Calculated properties

Y₂B₅ in C2/c by r2SCAN meta-GGA → absorption of a small sphere in water (400 to 700 nm) 18 μm²/μm³, absorption of a small sphere in water (700 to 1350 nm) 7.1 μm²/μm³
Ba₅As₄ in Cmce by r²SCAN+rVV10 → volume 34 Å³/atom
Sn₆TeSe in Pmm2, -0.8% biaxial strain in the (010) plane by DFT (PBEsol) (remark: doubtful) → density of states within about 0.4 eV of the Fermi level 0.406 states/eV per atom, energy relative to the unstrained cell 1.781 meV/atom
Ag₂CaSrI₆ in R-3 by r²SCAN+rVV10 → electrons per atom (filled shells, Ag 4d) 9.9, band centre from the valence band top (filled shells, Ag 4d) -2.39 eV, electrons per atom (filled shells, I 5p) 5.7, band centre from the valence band top (filled shells, I 5p) -1.50 eV